1. intermetallic Sc₂MgAl [P4/mmm, #123]: DFT-r2SCAN interband ε2 (0.5 eV) 51, interband ε2 (0.75 eV) 55, interband ε2 (1 eV) 38, interband ε2 (1.25 eV) 29, interband ε2 (1.5 eV) 26, interband ε2 (2 eV) 13
2. CeYTe₆ (cerium yttrium telluride) [Amm2, #38]: r²SCAN+rVV10 plasma frequency 5.33 eV, rms Fermi velocity 9.49 ×10⁵ m/s, resistivity times mean free path 21.3 ×10⁻¹⁶ Ω m², lowest plasma frequency 0.46 eV, highest plasma frequency 6.56 eV, resistivity times mean free path along best axis 14.1 ×10⁻¹⁶ Ω m²
3. GeSi5 [I-4m2], -3% uniaxial strain along [110], other dimensions held: TASK theoretical band gap 0.60 eV
4. intermetallic Ti₆MoCo [I4/mmm, #139]: r²SCAN + spin-orbit coupling magnetic anisotropy constant 0.073 MJ/m³
5. MgNi3Ga2 [P6/mmm]: DFT-r2SCAN field gradient Vzz (Mg) 3.60 ×10²¹ V/m², field gradient's asymmetry (Mg) 0.00, quadrupole coupling size (Mg) 17.3 MHz, highest NQR line (Mg) 5.20 MHz, field gradient Vzz (Ni) -2.18 ×10²¹ V/m², field gradient's asymmetry (Ni) 0.90
6. BaMgCoF₆ (barium magnesium cobalt fluoride) [C2/c, #15]: r²SCAN+U elastic constant (C46) -13.5 GPa
7. K₄GeO₄ [P2₁/c, #14]: DFT-r2SCAN formation energy -1.82 eV/atom
8. intermetallic Ti₅VIr₆ [Immm, #71]: DFT-r2SCAN bulk modulus 245 GPa
9. SnAsSe₃ [P6₃mc, #186], freestanding sheet, 1 ML: r²SCAN+D3(BJ) mean distance to the nearest neighbour 2.699 Å, height between the outermost atoms 6.625 Å, lattice constant a 3.840 Å
10. intermetallic MgTiRhIn [F4̄3m, #216]: DFT-PBEsol electron effective mass 1.20 m_e
11. Ti2AlB2 [Cmmm]: DFT-r2SCAN interband ε2 (3 eV) 19, interband ε2 (5 eV) 8.6
12. Ca4Ag3Au2 [P-3m1]: DFT-r2SCAN resistivity times mean free path along worst axis 21.5 ×10⁻¹⁶ Ω m²
13. BaScCuSe₃ (barium scandium copper selenide) [Cmcm, #63]: DFT-r2SCAN (remark: without LO-TO splitting) highest zone-center phonon 248 cm-1
14. TaV₂C₂ (tantalum vanadium carbide) [R3̄m, #166]: DFT-r2SCAN volume 11.1 Å³/atom
15. Ag₃GeF₈ [C222, #21]: DFT-r2SCAN electrons per atom (filled shells, F 2p) 5.6, band centre from the Fermi level (filled shells, F 2p) -4.46 eV
16. Cs₄VCl₆ (cesium vanadium chloride) [R3̄c, #167]: r²SCAN+rVV10 density 3.53 g/cm³, energy above competing phases 34 meV/atom, cohesive energy 3.64 eV/atom